DFT results

Task: estimate the mBEEF result for monoclinic Ga1 In6 Sn2 in C2/m (remark: doubtful).
Answer: density of states N(E) averaged over approximately EF ± 0.2 eV 0.390 states/eV per atom

Q: What does DFT-PBEsol give for rhombohedral barium carbodiimide in R3̄m?
A: The isotropic shear modulus μ (Hill approximation) is 8.96 GPa, the VRH Young's modulus is 25.43 GPa, the elastic stiffness coefficient c11 is 73.15 GPa, the elastic stiffness coefficient c12 is 36.07 GPa and the elastic stiffness coefficient c13 is 41.32 GPa.

Q: What does DFT-r2SCAN give for orthorhombic Cr1 Ir2 in Pnma?
A: The density of states at the Fermi level with spin-orbit coupling is 0.45 per eV per atom and the cohesive energy including spin-orbit coupling is 5.60 eV atom⁻¹.

Q: What does DFT-r2SCAN give for monoclinic C6 Hf1 Zr5 in C2/m?
A: The density of states at the Fermi level with spin-orbit coupling is 0.13 per eV per atom and the cohesive energy including spin-orbit coupling is 7.65 eV atom⁻¹.

Task: estimate the DFT-r2SCAN result for rhombohedral Cd1 In22 S48 Sc8 Tc1 in R3 (remark: the magnetic order is undecided).
Answer: maximum magnetic moment on an individual atom 2.00 μ_B, magnetization 0.02 T and E(lowest non-FM order) − E(FM) 0.0 meV per magnetic atom

Q: What does DFT-HSE06 give for trigonal Li3 Pr1 Sb2 in P3̄m1?
A: The 300 K conductivity-to-relaxation-time ratio (undoped) is 0.46 ×10¹⁸ per Ω m s, the 600 K conductivity-to-relaxation-time ratio (undoped) is 2.5 ×10¹⁸ per Ω m s and the 900 K conductivity-to-relaxation-time ratio (undoped) is 5.6 ×10¹⁸ per Ω m s.

Task: estimate the r2SCAN with HSE06 band edges result for Alᵢ in B1 aluminium nitride (remark: further charges may be stable).
Answer: unpaired-spin count for q = +3 0.00, unpaired-spin count for q = +2 1, unpaired-spin count for q = +1 0.00 and unpaired-spin count for q = -1 0.00

Task: estimate the DFT-r2SCAN result for Li4Al3Ge3O12I in P-43n (at 300 K).
Answer: third-order anharmonic force in classically sampled thermal configurations as a percent of the harmonic force 16, percent of heat-carrying phonon scattering due to four-phonon processes 6 and tunnelling contribution as a percentage of thermal conductivity 9

Q: What does DFT-r2SCAN give for cubic Cu3 Sb4 Tb3 in I4̄3d?
A: The average electron effective mass is 0.27 mₑ.

Q: What does r2SCAN+rVV10 give for rhombohedral La3 S6 Y1 in R3̄ (at 600 K)?
A: The lattice thermal conductivity along the a axis within a single 100 nm grain is 1.4 W/m·K, the intragranular κ_lat along the b axis (grain size 100 nm) is 1.4 W/m·K and the c-axis lattice thermal conductivity of a single 100 nm grain is 1.2 W/m·K.

Q: What does MACE-MPA-0 (machine-learned potential) give for hexagonal Ag1 As2 Ca2 Cu1 in P6̄m2 (remark: without LO-TO splitting)?
A: The top zone-centre optical mode is 214 cm^-1.

Q: What does DFT-r2SCAN give for tetragonal Ag1 Ga2 Mg1 in I4/mmm?
A: The reflectance at 450 nm is 84 %, the reflectance at 550 nm is 84 %, the reflectance at 633 nm is 84 % and the reflectance at 650 nm is 84 %.

Q: What does r2SCAN+rVV10 give for monoclinic Ba2 Ga1 In1 N1 in P2₁/m?
A: The Ga 4s PDOS per atom integrated over occupied states is 1.1, the DOS-weighted average of E − EF over occupied Ga 4s states is -6.39 eV, the Ga 4p PDOS per atom integrated over occupied states is 1.9, the DOS-weighted average of E − EF over occupied Ga 4p states is -2.33 eV, the N 2p PDOS per atom integrated over occupied states is 4.5 and the DOS-weighted average of E − EF over occupied N 2p states is -2.36 eV.

Task: estimate the r2SCAN+rVV10 result for monoclinic Cl4 Gd4 Os1 in C2/c.
Answer: energy offset ΔE to the next same-spin valence band 0.02 eV

Q: What does DFT-r2SCAN give for orthorhombic La1 Pt1 Y1 Zn1 in Amm2?
A: The principal EFG component Vzz at the La site is 2.10 ×10²¹ V/m², the size of the La NMR quadrupolar coupling CQ is 10.5 MHz, the La NQR frequency ν_NQR (highest line) is 2.24 MHz, the principal EFG component Vzz at the Y site is 3.99 ×10²¹ V/m² and the quadrupole asymmetry parameter for yttrium is 0.11.

Q: What does DFT-PBEsol give for AuAgZn2In2 in P3m1?
A: The average volume per atom is 19.4 A^3/atom.

Q: What does DFT-r2SCAN give for Mg6ScZr5N12 in P2/c?
A: The compression modulus is 193 GPa.

Q: What does r2SCAN+rVV10 and r2SCAN give for gallium(III) antimonide?
A: The maximum longitudinal piezoelectric modulus e is 0.26 C/m2, the effective d33 along the optimum direction is 2.9 pC/N, the largest shear component of the piezoelectric strain tensor is 5.1 pC/N, the absolute value of the hydrostatic piezoelectric charge coefficient is 0.0 pC/N, the effective g33 along the optimum direction is 20.2 mV m/N and the maximum piezoelectric coupling k² for the thickness mode is 0.4 %.

Task: estimate the SevenNet-l3i5 (machine-learned potential) result for rhombohedral Cs1 Ir1 S2 in R3̄m.
Answer: formation energy -0.56 eV atom⁻¹

Q: What does r2SCAN+rVV10 give for tetragonal Fr2 I4 Se1 in I4/mmm?
A: The hull distance is 64 meV/atom, the mass per unit volume is 4.72 g cm⁻³ and the ΔEf with SOC is -0.958 eV atom⁻¹.

Task: estimate the r2SCAN+rVV10 result for rhombohedral Al1 Cu1 Sr2 in R3m.
Answer: Cu–Al nearest-neighbor distance 2.54 Å, Sr–Cu nearest-neighbor distance 3.29 Å and Sr–Al nearest-neighbor distance 3.30 Å

Task: estimate the DFT-r2SCAN result for tetragonal Au1 Cu2 P1 S4 in I4̄2m.
Answer: P–S nearest-neighbor distance 2.09 Å, Cu–S nearest-neighbor distance 2.29 Å and Au–S nearest-neighbor distance 2.50 Å

Task: estimate the r2SCAN+rVV10 result for rhombohedral Cl8 La6 Se1 in R3̄.
Answer: σ_abs/V for a small spherical nanoparticle in water at λ = 400–700 nm 41 μm²/μm³ and σ_abs/V for a small spherical nanoparticle in water at λ = 700–1350 nm 15 μm²/μm³

Q: What does Boltzmann equation in r2SCAN, with Ta's mass set to 31 give for triclinic Bi7 O16 Ta1 in P1̄ (temperature: 300, mass of: Ta, mass: 31.0)?
A: The relative coherence contribution to the lattice thermal conductivity at 300 K (BTE, r2SCAN, one element's mass changed) is 14.94 %, the four-phonon contribution to the total scattering rate of heat-carrying phonons at 300 K with one element's mass modified (BTE, r2SCAN) is 14.3 %, the mean free path above which phonons carry half of the heat at 300 K (Boltzmann transport equation, r²SCAN, altered mass for one element) is 15.3 nm, the r2SCAN phonon thermal conductivity in the a direction at 300 K from Boltzmann transport theory with one element's mass artificially altered is 3.29 W/m·K, the κL along b at 300 K (r2SCAN, phonon BTE, modified mass for one element) is 3.12 W/m·K and the κph ∥ c (300 K, phonon BTE, DFT-r2SCAN, modified mass for one element) is 3.55 W/m·K.

Q: What does r2SCAN+U give for monoclinic rubidium tetratitanate in C2/m?
A: The compression modulus is 75 GPa.

Q: What does DFT-PBEsol give for orthorhombic Cr3 Fe5 in Cmmm (remark: doubtful)?
A: The longest center-to-vertex distance in the Cr coordination polyhedron is 2.487 Å.

Q: What does r2SCAN shifted to the HSE06 gap give for orthorhombic F2 Li5 O4 P1 in Amm2?
A: The direct absorption edge (α = 1 μm⁻¹) is 9.26 eV, the computed excess of the optical onset over the energy gap is 0.98 eV, the direct absorption edge (α = 10 μm⁻¹) is 9.73 eV, the absorption coefficient at 589 nm from direct transitions is 0.00 per μm and the ideal solar cell efficiency for a 0.5 μm thick absorber with direct absorption only is 0.0 %.

Q: What does r2SCAN with spin–orbit coupling give for rhombohedral Bi3 S6 Sc1 in R3̄ (remark: The undoped crystal's own electrons and holes change the coefficient by 10 μV/K or more up to 10¹⁸ per cm³ at 900 K, and the second set's often at heavier doping and lower temperature too. Those values hang on the gap, and on giving electrons and holes the same relaxation time. r2SCAN usually makes a gap too narrow. HSE06 gives these bands a gap of 1.78 eV)?
A: The σa/τ (undoped, 900 K) is 0.0017 ×10¹⁸ per Ω m s and the σc/τ (undoped, 900 K) is 0.0014 ×10¹⁸ per Ω m s.

Q: What does r2SCAN+rVV10 give for monoclinic Au4 Sb2 Sr3 in C2/m?
A: The partial DOS of Sr 4d states at EF per eV and Sr atom is 0.19, the partial DOS of Au 5d states at EF per eV and Au atom is 0.075, the partial DOS of Sb 5s states at EF per eV and Sb atom is 0.014 and the partial DOS of Sb 5p states at EF per eV and Sb atom is 0.35.

Q: What does r2SCAN+rVV10 give for monolayer WSe2 on Ag(110)?
A: The unrelaxed work of separation W_sep is 0.703 J/m², the interlayer distance is 2.626 Å and the contact work function is 4.123 eV.

Task: estimate the HSE06 with spin–orbit coupling result for electrons in AgB3O5 in Pna21.
Answer: thermopower S with 1e+18 carriers/cm³ at 900 K -634 μV/K, thermopower S with 1e+19 carriers/cm³ at 900 K -436 μV/K, thermopower S with 1e+20 carriers/cm³ at 900 K -244 μV/K and thermopower S with 1e+21 carriers/cm³ at 900 K -92 μV/K

Q: What does r2SCAN with spin–orbit coupling give for free holes in rhombohedral Ba3 Lu4 O9 in R32 (remark: The holes are so heavy that they may hop rather than move in bands, which the calculation assumes)?
A: The thermopower S with 1e+18 carriers/cm³ at 300 K is 727 μV/K, the thermopower S with 1e+19 carriers/cm³ at 300 K is 529 μV/K, the thermopower S with 1e+20 carriers/cm³ at 300 K is 334 μV/K and the thermopower S with 1e+21 carriers/cm³ at 300 K is 154 μV/K.